Simulation summary

Calculations on a (221) slab of L12 IrMn3 (space group #221) with r2SCAN yield an E_vac − E_F of 4.22 eV.
With HSEsol, we obtain for a (110) film of Fe4Ge (about 9 Å thick, with Co for the outermost Fe) (remark: doubtful) an E_vac − E_F of 4.11 eV.
With r2SCAN, we obtain for a (001) slab of AuPtNb (space group #63) (11.6 Å thin film) an E_vac − E_F of 4.86 eV.
With r2SCAN, we obtain for a (100) slab of CsCl-type PdYb (terminated by Yb over Pd) an E_vac − E_F of 3.18 eV.
With r2SCAN, we obtain for the (100) surface of ZrCoSi (space group P4/nmm) (9.3 Å film) an E_vac − E_F of 3.88 eV.
With PBEsol, we obtain for a (110) film of ZrPd2In (about 9 Å thick) an E_vac − E_F of 4.02 eV.
Calculations on a (110) slab of CrV8 (space group #139) with r2SCAN yield an E_vac − E_F of 4.80 eV.
Calculations on a (100) slab of rock-salt PaAs with r2SCAN yield an E_vac − E_F of 3.18 eV.